Simulation summary

With DFT (r2SCAN), we obtain for Ag12Sn3Sb (Pmm2, orthorhombic) a cell volume V (16 atoms) of 303.7 Å³.

With r2SCAN+D4, we obtain for Rb3KI4 (Cmmm, orthorhombic) a unit cell volume of 774.1 Å³, a number of formula units Z of 2 and a volume per atom of 48.38 Å³.

With DFT (r2SCAN), we obtain for Pb3ZnS4 (P4/mmm, tetragonal) a conventional cell volume of 197.8 Å³, a number of formula units Z of 1 and a volume per atom of 24.72 Å³.

Calculations on V3Si2O8 (P21/c) with hybrid DFT (HSE06) yield a cell volume (Z = 2) of 283.7 Å³ and a volume per atom of 10.91 Å³.

With rev-vdW-DF2, we obtain for bismuth sulphide (P-3c1, trigonal) a volume of the conventional unit cell (Z = 14) of 1922 Å³.

Calculations on vacancy-ordered double perovskite cesium chlorostannate with optB88-vdW yield a cell volume V of 1117 Å³ and a number of formula units Z of 4.

Calculations on Mg2Zn3S4Se (Imm2, orthorhombic) with DFT (PBEsol) yield a unit cell volume of 422.6 Å³, a number of formula units Z of 2 and a volume per atom of 21.13 Å³.

Calculations on HfZr2WO8 (P-4m2, tetragonal) with r2SCAN+D3(BJ) yield a volume of the conventional unit cell (Z = 1) of 129.0 Å³.